DFT results

Formula & Space group & Functional & Result \\
\hline
GeBi2Te4 & I-4m2 & MACE-MPA-0 (machine-learned potential) & volume of the conventional unit cell (14 atoms) 474.5 Å³; volume per atom 33.89 Å³ \\
Ba2ZrTiO6 & Fm-3m & DFT (PBE) & unit cell volume 559.8 Å³; number of formula units Z 4 \\
CuSiPS & Pmn2_1 & r2SCAN meta-GGA & unit cell volume (Z = 2) 141.6 Å³; volume per atom 17.70 Å³ \\
wurtzite GaN & P63mc & GFN1-xTB (tight binding) & cell volume V 51.83 Å³; number of formula units Z 2 \\
Mg3ZrRh4 & P4/mmm & MS1 & volume of the unit cell 123.1 Å³; number of formula units Z 1; volume per atom 15.39 Å³ \\
Cu2Ti3Nb2O12 & P21/c & HSE06 hybrid DFT & unit cell volume (76 atoms) 920.4 Å³ \\
Ag6AlIn3 & Cm & r2SCAN meta-GGA & volume of the unit cell 380.5 Å³; number of formula units Z 2 \\
Pt2IrZn & Cmmm & PET-OMat-S (machine-learned potential) & unit cell volume (Z = 2) 118.8 Å³ \\
LiCaCo2B2 & Cmmm & r2SCAN meta-GGA & cell volume 143.0 Å³; number of formula units Z 2 \\
Sr2Fe2As2N & C2/m & PET-OMat-S (machine-learned potential) & unit cell volume 263.4 Å³; number of atoms in the cell 14 \\
WPtS3Te & P3m1 & rVV10 & unit cell volume 127.9 Å³; number of formula units Z 1; volume per atom 21.32 Å³ \\
NaCd4P3 & R-3m & rev-vdW-DF2 & volume of the conventional unit cell (hexagonal axes, Z = 3) 544.1 Å³ \\